Simulation summary

Ni6 Ti1 V1 [P6̄m2, hexagonal] by r2SCAN -> Ti 3d orbital occupancy per atom 3.0, centroid of the occupied Ti 3d PDOS (E_F = 0) -2.93 eV, V 3d orbital occupancy per atom 3.9, centroid of the occupied V 3d PDOS (E_F = 0) -2.64 eV, Ni 3d orbital occupancy per atom 8.8, centroid of the occupied Ni 3d PDOS (E_F = 0) -2.39 eV
Pd5 Sn1 Y1 [P4/mmm, tetragonal] by r2SCAN -> Sn 5p orbital occupancy per atom 2.6, centroid of the occupied Sn 5p PDOS (E_F = 0) -3.44 eV
Cr1 Nb2 Rh9 [P4/mmm, tetragonal] by r2SCAN -> Nb 4d orbital occupancy per atom 4.0, centroid of the occupied Nb 4d PDOS (E_F = 0) -3.26 eV, Cr 3d orbital occupancy per atom 4.9, centroid of the occupied Cr 3d PDOS (E_F = 0) -2.18 eV, Rh 4d orbital occupancy per atom 8.2, centroid of the occupied Rh 4d PDOS (E_F = 0) -3.03 eV
Sr₂GaCmO₅ [Fmmm, orthorhombic] by r2SCAN -> Cm 5f electron count per atom (filled states) 7.1, center of gravity of occupied Cm 5f states relative to the valence band edge E_v -1.18 eV, O 2p orbital occupancy per atom 5.1, barycentre of the filled part of the O 2p band referenced to the valence band edge E_v -2.33 eV
Mg6PdAu5 [Immm] by r2SCAN -> Pd 4d orbital occupancy per atom 9.7, centroid of the occupied Pd 4d PDOS (E_F = 0) -2.99 eV, Au 5d orbital occupancy per atom 9.8, centroid of the occupied Au 5d PDOS (E_F = 0) -5.11 eV
C₈H₁₆CuN₈Pt [P1̄, triclinic] by r²SCAN+rVV10 -> N 2p orbital occupancy per atom 3.8, barycentre of the filled part of the N 2p band referenced to the valence band edge E_v -4.90 eV, H 1s orbital occupancy per atom 0.6, barycentre of the filled part of the H 1s band referenced to the valence band edge E_v -6.55 eV
ordered CsI₀.₂Br₀.₈ [I4/mmm, tetragonal] by r²SCAN+rVV10 -> Cs 5p orbital occupancy per atom 6.0, barycentre of the filled part of the Cs 5p band referenced to the valence band edge E_v -6.74 eV, I 5p orbital occupancy per atom 5.8, barycentre of the filled part of the I 5p band referenced to the valence band edge E_v -0.36 eV, Br 4p orbital occupancy per atom 5.8, barycentre of the filled part of the Br 4p band referenced to the valence band edge E_v -0.71 eV
MgZnNI [Pnma] by r2SCAN -> Zn 3d orbital occupancy per atom 9.9, barycentre of the filled part of the Zn 3d band referenced to the valence band edge E_v -5.47 eV, N 2p orbital occupancy per atom 4.9, barycentre of the filled part of the N 2p band referenced to the valence band edge E_v -1.44 eV, I 5p orbital occupancy per atom 5.7, barycentre of the filled part of the I 5p band referenced to the valence band edge E_v -1.77 eV
Cs2Mg2W3O12 [P213] by r2SCAN -> Cs 5p orbital occupancy per atom 6.0, barycentre of the filled part of the Cs 5p band referenced to the valence band edge E_v -6.05 eV, W 5d orbital occupancy per atom 3.2, barycentre of the filled part of the W 5d band referenced to the valence band edge E_v -3.28 eV, O 2p orbital occupancy per atom 4.9, barycentre of the filled part of the O 2p band referenced to the valence band edge E_v -1.76 eV
LaAg2Sn2 [P4/nmm] by r2SCAN -> La 5d orbital occupancy per atom 2.1, centroid of the occupied La 5d PDOS (E_F = 0) -2.05 eV, La 4f orbital occupancy per atom 0.2, centroid of the occupied La 4f PDOS (E_F = 0) -1.32 eV, Ag 4d orbital occupancy per atom 9.8, centroid of the occupied Ag 4d PDOS (E_F = 0) -5.26 eV
Co1 Ge2 Ti1 [Pbam, orthorhombic] by r2SCAN -> Ti 3d orbital occupancy per atom 3.0, centroid of the occupied Ti 3d PDOS (E_F = 0) -2.05 eV, Co 3d orbital occupancy per atom 8.0, centroid of the occupied Co 3d PDOS (E_F = 0) -2.07 eV, Ge 4s orbital occupancy per atom 1.4, centroid of the occupied Ge 4s PDOS (E_F = 0) -9.30 eV
Fe1 Hf1 Rh1 Sc1 [P4mm, tetragonal] by r2SCAN -> Rh 4d orbital occupancy per atom 8.4, centroid of the occupied Rh 4d PDOS (E_F = 0) -3.08 eV